Computed values

| Crystal | Symmetry | Theory | Remark | Result |
|---|---|---|---|---|
| C2H9N11O8 | C2/c | PET-OMAD-S+D3(BJ) (machine-learned potential) | - | unit cell volume (120 atoms) 1073 Å³ |
| PtNiCuRu | Pmmm | PET-OMat-S (machine-learned potential) | - | volume of the unit cell 52.22 Å³; number of formula units Z 1 |
| Rb3TaSe2Po2 | Fmm2 | rev-vdW-DF2 | - | unit cell volume (32 atoms) 1294 Å³ |
| Ni2AuIn2 | P3m1 | PBEsol | - | unit cell volume 82.66 Å³; number of atoms in the cell 5 |
| α-Zn3P2 | P4_2/nmc | r2SCAN | - | cell volume 730.8 Å³; number of formula units Z 8 |
| Ba2Mg4Sn3Bi | P-4m2 | r2SCAN | - | unit-cell volume 299.6 Å³; number of formula units Z 1 |
| C6HBr2N3O6 | C2 | PBEsol+D3 | - | unit-cell volume 483.2 Å³; number of atoms in the cell 36; volume per atom 13.42 Å³ |
| Co5Pt | Cmmm | r2SCAN | - | volume of the unit cell (Z = 2) 140.9 Å³; volume per atom 11.74 Å³ |
| BeCd3S2Te2 | R3m | SG4 | - | volume of the conventional unit cell (hexagonal axes, 24 atoms) 628.7 Å³ |
| CsSrUCl6 | P-31c | r2SCAN+U | - | unit-cell volume (Z = 2) 717.8 Å³ |
| MgNiTi4N6 | P2_1/m | r2SCAN | - | unit-cell volume 244.3 Å³; number of formula units Z 2 |
| Zr2FeCo3 | R-3m | PBE | - | unit cell volume (hexagonal axes) 251.1 Å³; number of atoms in the cell 18 |
| ScAlN2 | P-4m2 | HSE06 | - | unit cell volume 49.29 Å³; number of atoms in the cell 4; volume per atom 12.32 Å³ |
| GeSi5C6 | P3m1 | PET-OMAD-S (machine-learned potential) | - | unit cell volume (12 atoms) 127.2 Å³ |
| AgPbUS4 | Imma | r2SCAN+rVV10 | - | volume of the conventional unit cell 674.8 Å³; number of atoms in the cell 28 |
| TiSiO4 | Pnc2 | PBE | - | volume of the unit cell 109.5 Å³; number of formula units Z 2; volume per atom 9.127 Å³ |
| RbNbO3 | R3m | r2SCAN | - | volume of the unit cell (hexagonal axes) 206.0 Å³; number of atoms in the cell 15 |
| AgMgF3 | Pnma | r2SCAN+rVV10 | - | unit cell volume 234.6 Å³; number of formula units Z 4 |
| Al2SnTe | I-42d | r2SCAN | - | volume of the unit cell 485.5 Å³; number of atoms in the cell 16 |
| MgCuZnO3 | P3m1 | PET-OMat-S (machine-learned potential) | - | unit cell volume (6 atoms) 72.60 Å³ |
| Sc2MnFe3 | P6_3/mmc | r2SCAN | - | cell volume 179.4 Å³; number of atoms in the cell 12 |
| Ca9Ge2S8 | P2 | r2SCAN | - | conventional cell volume (Z = 2) 930.2 Å³; volume per atom 24.48 Å³ |
| WMo3 | Immm | HSE06 | - | unit-cell volume 124.1 Å³; number of formula units Z 2 |
| spinel MgGa2O4 | - | r2SCAN | - | volume of the conventional unit cell 581.8 Å³; number of atoms in the cell 56 |
| CoCu2SiSe4 | I-42m | r2SCAN+rVV10 | not the ground state | unit-cell volume (Z = 2) 327.7 Å³; volume per atom 20.48 Å³ |
| TiWVC3 | P3m1 | PBEsol | - | unit cell volume (Z = 1) 57.67 Å³ |
| WC-type WN | - | r2SCAN | - | cell volume 20.37 Å³; number of formula units Z 1; volume per atom 10.18 Å³ |
| CSi2 | I-4m2 | PBEsol | - | conventional cell volume (Z = 4) 154.8 Å³ |
| PNH2I2 | Cm | rev-vdW-DF2 | - | cell volume V (Z = 2) 294.6 Å³ |
| Nb2WCrN4 | Fmm2 | PBEsol | - | unit cell volume (Z = 4) 316.9 Å³ |
| LaPtP | I41md | HSE12s | - | unit cell volume 252.1 Å³; number of atoms in the cell 12 |
| TaNi5 | Cmmm | HISS | - | unit-cell volume 135.9 Å³; number of atoms in the cell 12 |